First-principles data

Pb3S2BrCl (Cm) / GGA-PBEsol / volume per atom: 31.4 Å^3/atom
Nd2B5 (C2/c, no. 15) / r2SCAN meta-GGA / elastic stiffness constant C46: -35.9 GPa
LaAlV2O8 (P-3m1) / r2SCAN meta-GGA / average volume of lanthanum atoms by Bader partitioning: 18.8 Å3 / average volume of aluminum atoms by Bader partitioning: 3.1 Å3 / average volume of vanadium atoms by Bader partitioning: 7.5 Å3 / average volume of oxygen atoms by Bader partitioning: 15.5 Å3
KBOC (K3B6O10Cl) (R3m, no. 160), T = 300 K / r2SCAN meta-GGA / 50% thermal conductivity accumulation frequency at 100 nm grain size: 88 cm-1 / 90% thermal conductivity accumulation frequency at 100 nm grain size: 567 cm-1